Computed values

Task: estimate the DFT (r2SCAN) result for Mn$_4$ZnC$_2$As (#187).
Answer: principal component of the electric field gradient at the arsenic site -10.4 ×10²¹ V/m², electric field gradient asymmetry η at the arsenic nucleus 0.00, As quadrupolar coupling constant C$_Q$ (absolute value) 77.9 MHz and highest ν$_{NQR}$(As) 38.9 MHz

Task: estimate the DFT (r2SCAN) result for Rb$_2$O$_2$ (dirubidium peroxide) (#71).
Answer: principal component of the electric field gradient at the rubidium site 1.35 ×10²¹ V/m², electric field gradient asymmetry η at the rubidium nucleus 0.64, Rb quadrupolar coupling constant C$_Q$ (absolute value) 4.37 MHz, highest ν$_{NQR}$(Rb) 2.33 MHz, principal component of the electric field gradient at the oxygen site 29.8 ×10²¹ V/m² and electric field gradient asymmetry η at the oxygen nucleus 0.06

Q: What does r²SCAN+rVV10 give for KLiIrBr$_6$ (#163)?
A: The principal component of the electric field gradient at the potassium site is -1.04 ×10²¹ V/m², the electric field gradient asymmetry η at the potassium nucleus is 0.34, the K quadrupolar coupling constant C$_Q$ (absolute value) is 1.52 MHz, the highest ν$_{NQR}$(K) is 0.773 MHz, the principal component of the electric field gradient at the lithium site is 0.02 ×10²¹ V/m² and the principal component of the electric field gradient at the bromine site is 45.3 ×10²¹ V/m².

Task: estimate the DFT (r2SCAN) result for CaAg$_2$In$_4$ (#62).
Answer: principal component of the electric field gradient at the calcium site 1.59 ×10²¹ V/m², electric field gradient asymmetry η at the calcium nucleus 0.14, Ca quadrupolar coupling constant C$_Q$ (absolute value) 1.57 MHz and highest ν$_{NQR}$(Ca) 0.335 MHz

Q: What does DFT (r2SCAN) give for MgNbGe (P4/nmm)?
A: The principal component of the electric field gradient at the magnesium site is -1.77 ×10²¹ V/m², the electric field gradient asymmetry η at the magnesium nucleus is 0.00, the Mg quadrupolar coupling constant C$_Q$ (absolute value) is 8.50 MHz, the highest ν$_{NQR}$(Mg) is 2.55 MHz, the principal component of the electric field gradient at the niobium site is 2.98 ×10²¹ V/m² and the electric field gradient asymmetry η at the niobium nucleus is 0.00.

Q: What does r²SCAN+rVV10 give for CsRb$_2$LaI$_6$ (#146)?
A: The principal component of the electric field gradient at the cesium site is 4.03 ×10²¹ V/m², the electric field gradient asymmetry η at the cesium nucleus is 0.00, the Cs quadrupolar coupling constant C$_Q$ (absolute value) is 0.334 MHz, the highest ν$_{NQR}$(Cs) is 0.072 MHz, the principal component of the electric field gradient at the lanthanum site is -0.78 ×10²¹ V/m² and the electric field gradient asymmetry η at the lanthanum nucleus is 0.00.

Task: estimate the DFT (r2SCAN) result for BaSr$_3$ (#47).
Answer: principal component of the electric field gradient at the barium site 2.09 ×10²¹ V/m², electric field gradient asymmetry η at the barium nucleus 0.03, Ba quadrupolar coupling constant C$_Q$ (absolute value) 11.9 MHz and highest ν$_{NQR}$(Ba) 5.95 MHz

Task: estimate the r²SCAN+U result for NaCaUCl$_6$ (#163).
Answer: principal component of the electric field gradient at the sodium site 0.112 ×10²¹ V/m², electric field gradient asymmetry η at the sodium nucleus 0.00, Na quadrupolar coupling constant C$_Q$ (absolute value) 0.282 MHz, highest ν$_{NQR}$(Na) 0.141 MHz, principal component of the electric field gradient at the calcium site 0.58 ×10²¹ V/m² and electric field gradient asymmetry η at the calcium nucleus 0.00

Task: estimate the DFT (r2SCAN) result for PdCd$_2$Ga (#194).
Answer: principal component of the electric field gradient at the palladium site -1.48 ×10²¹ V/m², electric field gradient asymmetry η at the palladium nucleus 0.00, Pd quadrupolar coupling constant C$_Q$ (absolute value) 23.6 MHz, highest ν$_{NQR}$(Pd) 7.07 MHz, principal component of the electric field gradient at the cadmium site -2.81 ×10²¹ V/m² and electric field gradient asymmetry η at the cadmium nucleus 0.00

Q: What does DFT (r2SCAN) give for Ca$_4$GeSb (#123)?
A: The principal component of the electric field gradient at the calcium site is -0.91 ×10²¹ V/m², the electric field gradient asymmetry η at the calcium nucleus is 0.52, the Ca quadrupolar coupling constant C$_Q$ (absolute value) is 0.896 MHz, the highest ν$_{NQR}$(Ca) is 0.187 MHz, the principal component of the electric field gradient at the germanium site is 0.79 ×10²¹ V/m² and the electric field gradient asymmetry η at the germanium nucleus is 0.00.

Q: What does DFT (r2SCAN) give for YScMg$_6$ (#123)?
A: The principal component of the electric field gradient at the yttrium site is -0.14 ×10²¹ V/m², the electric field gradient asymmetry η at the yttrium nucleus is 0.00, the principal component of the electric field gradient at the scandium site is 0.37 ×10²¹ V/m², the electric field gradient asymmetry η at the scandium nucleus is 0.00, the Sc quadrupolar coupling constant C$_Q$ (absolute value) is 1.94 MHz and the highest ν$_{NQR}$(Sc) is 0.416 MHz.

Q: What does DFT (r2SCAN) give for LaRhAs (#187)?
A: The principal component of the electric field gradient at the lanthanum site is -5.35 ×10²¹ V/m², the electric field gradient asymmetry η at the lanthanum nucleus is 0.00, the La quadrupolar coupling constant C$_Q$ (absolute value) is 26.6 MHz, the highest ν$_{NQR}$(La) is 5.71 MHz, the principal component of the electric field gradient at the rhodium site is 11.4 ×10²¹ V/m² and the electric field gradient asymmetry η at the rhodium nucleus is 0.00.

Q: What does r²SCAN+U give for AcPuO$_4$(OH)$_2$ (#2)?
A: The principal component of the electric field gradient at the actinium site is 31.0 ×10²¹ V/m², the electric field gradient asymmetry η at the actinium nucleus is 0.63, the principal component of the electric field gradient at the hydrogen site is 3.67 ×10²¹ V/m², the electric field gradient asymmetry η at the hydrogen nucleus is 0.04, the H quadrupolar coupling constant C$_Q$ (absolute value) is 0.254 MHz and the highest ν$_{NQR}$(H) is 0.193 MHz.

Q: What does DFT (r2SCAN) give for La$_2$Mg$_4$PdAu (#38)?
A: The principal component of the electric field gradient at the palladium site is 13.9 ×10²¹ V/m², the electric field gradient asymmetry η at the palladium nucleus is 0.41, the Pd quadrupolar coupling constant C$_Q$ (absolute value) is 222 MHz and the highest ν$_{NQR}$(Pd) is 64.7 MHz.

Q: What does DFT (r2SCAN) give for Li$_2$SnF$_6$ (lithium hexafluorostannate) (#136)?
A: The principal component of the electric field gradient at the lithium site is -0.045 ×10²¹ V/m², the electric field gradient asymmetry η at the lithium nucleus is 0.89, the Li quadrupolar coupling constant C$_Q$ (absolute value) is 0.043 MHz, the highest ν$_{NQR}$(Li) is 0.024 MHz, the principal component of the electric field gradient at the tin site is -4.26 ×10²¹ V/m² and the electric field gradient asymmetry η at the tin nucleus is 0.43.

Q: What does DFT (r2SCAN) give for La2NiPt4Si3 (P-4m2)?
A: The principal component of the electric field gradient at the lanthanum site is 3.26 ×10²¹ V/m², the electric field gradient asymmetry η at the lanthanum nucleus is 0.98, the La quadrupolar coupling constant C$_Q$ (absolute value) is 16.2 MHz, the highest ν$_{NQR}$(La) is 3.12 MHz and the electric field gradient asymmetry η at the nickel nucleus is 0.00.